First-principles data

DFT (r2SCAN) gives trigonal MgZr(BO₃)₂ (P312) a conventional cell volume of 100.8 Å³, a number of formula units Z of 1 and a volume per atom of 10.08 Å³. PET-OMAD-S (machine-learned potential) predicts that monoclinic La₄N₂Te₃ (C2/c) has a volume of the unit cell of 1015 Å³ and a number of formula units Z of 4. DFT (r2SCAN) gives tetragonal AuMoN (P4mm) a unit-cell volume (72 atoms) of 975.6 Å³. DFT (r2SCAN) predicts that rhombohedral Ti₆MnFe₁₄Si₇ (R3̄) has a cell volume (hexagonal axes) of 941.6 Å³ and a number of atoms in the cell of 84. PET-OMat-S (machine-learned potential) predicts that cubic NiSiAs (F4̄3m) has a unit cell volume (12 atoms) of 183.5 Å³. DFT (r2SCAN) predicts that monoclinic Na₄HoNp₃N₈ (C2/m) has a unit-cell volume (Z = 2) of 463.7 Å³. r²SCAN+U gives Fe3CrO6 (Cmc21) a cell volume of 422.8 Å³ and a number of formula units Z of 4. DFT (r2SCAN) gives monoclinic KLa₂OsO₆ (P2₁/c) a unit cell volume of 299.6 Å³ and a number of atoms in the cell of 20. DFT (r2SCAN) predicts that tetragonal Ba₂Pt₄Ge₃Sb (P4̄m2) has a volume of the conventional unit cell (Z = 1) of 217.6 Å³. N12 gives tetragonal CaScPb₆ (P4/mmm) a volume of the unit cell (8 atoms) of 224.8 Å³. r²SCAN0 gives orthorhombic MgTe₂O₅ (Pbcn) a cell volume V (Z = 4) of 457.9 Å³. DFT (r2SCAN) predicts that ReNi2 (P63/mmc) has a conventional cell volume of 138.7 Å³ and a number of formula units Z of 4. r²SCAN+U predicts that monoclinic FeGaRh₂O₆ (Pc) has a cell volume V of 198.4 Å³, a number of atoms in the cell of 20 and a volume per atom of 9.920 Å³. BEEF-vdW gives tetragonal TaHfRu₆ (P4/mmm) a cell volume of 121.7 Å³, a number of atoms in the cell of 8 and a volume per atom of 15.21 Å³. DFT (PBEsol) predicts that hexagonal LiIBr₂ (P6₃/mmc) has a conventional cell volume (8 atoms) of 242.4 Å³. hybrid DFT (HSE06) predicts that cubic AuAl (Pm3̄m) has a cell volume V of 32.40 Å³ and a number of atoms in the cell of 2. SevenNet-0 (machine-learned potential) predicts that Ti6Al2O (Fm-3m) has a unit cell volume (Z = 4) of 541.1 Å³. r²SCAN+rVV10 gives orthorhombic ZrTe₅ (Cmcm) a unit-cell volume (24 atoms) of 814.9 Å³. hybrid DFT (HSE06) predicts that Sr2RuRhFe2Si4 (C222) has a volume of the conventional unit cell (20 atoms) of 351.7 Å³ and a volume per atom of 17.59 Å³. r²SCAN+rVV10 gives rhombohedral InSnS₃ (R3̄) a unit cell volume (hexagonal axes) of 708.9 Å³ and a number of formula units Z of 6. DFT (r2SCAN) predicts that Sr2YTaO6 (P21/c) has a unit-cell volume of 281.8 Å³ and a number of atoms in the cell of 20. optPBE-vdW predicts that tetragonal Ca₂AuMg (P4/mmm) has a unit-cell volume of 106.4 Å³ and a number of atoms in the cell of 4. DFT (r2SCAN) gives orthorhombic TaFeSi₂ (Immm) a unit cell volume of 620.6 Å³, a number of atoms in the cell of 48 and a volume per atom of 12.93 Å³. DFT (r2SCAN) predicts that rhombohedral Ti₂InN (R3m) has a unit cell volume (hexagonal axes) of 171.7 Å³, a number of formula units Z of 3 and a volume per atom of 14.31 Å³. r²SCAN+U gives orthorhombic NiFeTa₄O₁₂ (Cmmm) a conventional cell volume (Z = 2) of 413.3 Å³ and a volume per atom of 11.48 Å³. LAK gives orthorhombic Th₂S₃ (Pnma) a unit cell volume (Z = 4) of 490.2 Å³. r²SCAN+U+rVV10 gives monoclinic Sr₃Fe₃O₈ (C2/m) a volume of the conventional unit cell (28 atoms) of 349.4 Å³. DFT (LDA) predicts that Bi5Sb3Te3Se3 (Cm) has a volume of the unit cell of 851.0 Å³ and a number of formula units Z of 2. hybrid DFT (HSE06) predicts that monoclinic RuAl₃ (C2/c) has a cell volume V (Z = 4) of 239.9 Å³. hybrid DFT (HSE06) gives tetragonal Sc₃PdGaSn (I4/mmm) a cell volume V of 480.6 Å³ and a number of formula units Z of 4. DFT (PBE) predicts that trigonal Pb₃GeSn₂ (P3m1) has a unit cell volume (Z = 1) of 229.2 Å³. DFT (LDA) gives hexagonal Mg₂AgAl (P6₃/mmc) a conventional cell volume of 148.1 Å³, a number of atoms in the cell of 8 and a volume per atom of 18.51 Å³.